Within r2SCAN, Cu$_{2}$CdSiSe$_{2}$Te$_{2}$ [Fmm2] is found to have a cell volume of 804.2 Å³ and a number of atoms in the cell of 32. K$_{2}$Cu$_{5}$Te$_{5}$ [Cmcm] was studied in r2SCAN+rVV10, where its cell volume equals 1204 Å³ and its number of atoms in the cell equals 48. Sc$_{9}$Al$_{3}$O$_{2}$ [P$\bar{3}$m1] was studied in PET-OMat-S (machine-learned potential), where its cell volume (Z = 1) equals 257.4 Å³. Within SevenNet-l3i5 (machine-learned potential), YTiPt [P$\bar{6}$2m] is found to have a cell volume of 186.6 Å³ and a number of formula units Z of 3. ScHfN$_{2}$ [R$\bar{3}$m] was studied in PET-OMat-S (machine-learned potential), where its cell volume (hexagonal axes, Z = 3) equals 139.0 Å³. Within PBE, Na2H2OS [Pm] is found to have a cell volume of 90.78 Å³, a number of formula units Z of 1 and a volume per atom of 15.13 Å³. Sr$_{2}$Au$_{3}$ZnGe$_{4}$ [P$\bar{4}$m2] was studied in r2SCAN, where its cell volume (10 atoms) equals 211.6 Å³. BeHg$_{3}$S$_{4}$ [P$\bar{4}$3m] was studied in rSCAN, where its cell volume (8 atoms) equals 180.3 Å³ and its volume per atom equals 22.53 Å³.